DFT results

Task: estimate the r2SCAN meta-GGA result for NbPt₇ (space group C2/m).
Answer: interband ε2 (3 eV) 19 and interband ε2 (5 eV) 6.7

Task: estimate the r2SCAN meta-GGA result for PtSiS (space group P2₁3).
Answer: mean Bader charge (Pt) -1.02 e, mean Bader charge (Si) 1.83 e and mean Bader charge (S) -0.82 e

Task: estimate the r2SCAN meta-GGA result for Ta₅Mn₄P₄ (space group I4/m).
Answer: elastic constant (C16) -3.1 GPa

Task: estimate the r2SCAN meta-GGA result for MgCoP (space group Pnma).
Answer: resistivity times mean free path along worst axis 55.8 ×10⁻¹⁶ Ω m²

Task: estimate the r2SCAN meta-GGA result for RbMoSbO₆ (space group Imma).
Answer: energy of formation -1.94 eV per atom

Task: estimate the r2SCAN meta-GGA result for Ba₃Sr₂Si₂N₆ (space group C2/c) (absolute temperature 600 K).
Answer: frequency below which heat is carried (50%) 49 cm-1 and frequency below which heat is carried (90%) 317 cm-1

Task: estimate the r2SCAN+U result for BaIn₂TiF₈ (space group P2/m).
Answer: quadrupole coupling size (In) 140 MHz, highest NQR line (In) 23.0 MHz, field gradient Vzz (Ti) -5.21 ×10²¹ V/m², field gradient's asymmetry (Ti) 0.80, quadrupole coupling size (Ti) 31.1 MHz and highest NQR line (Ti) 6.22 MHz

Q: What does r2SCAN meta-GGA give for Ni₄₅Hf₃₁P₂₄ glass (remark: a learned potential made the glass; not converged)?
A: The thermopower at 300 K is 2.5 μV/K.

Q: What does r2SCAN meta-GGA give for LiAg₂TaSe₄ (space group I4̄) (uniaxial strain ε = -1.5% along [100])?
A: The energy relative to the unstrained cell is 0.445 meV/atom and the uniaxial stress, positive in tension is -0.357 GPa.

Task: estimate the HSE06 hybrid DFT result for a neutral Rh vacancy (12-fold site) in BaRh6Ge4 (space group P-6m2) (33-atom cell).
Answer: density of states within about 0.4 eV of the Fermi level 0.283 states/eV per atom

Task: estimate the r2SCAN meta-GGA result for Au₄Ge₂Bi₃ (space group P1̄).
Answer: interband ε2 (0.5 eV) 110, interband ε2 (0.75 eV) 78, interband ε2 (1 eV) 62, interband ε2 (1.25 eV) 50, interband ε2 (1.5 eV) 42 and interband ε2 (2 eV) 28

Q: What does r2SCAN+rVV10 give for La₆MgGe₂Se₁₄ (space group P3)?
A: The distance to the next valence band is 0.08 eV.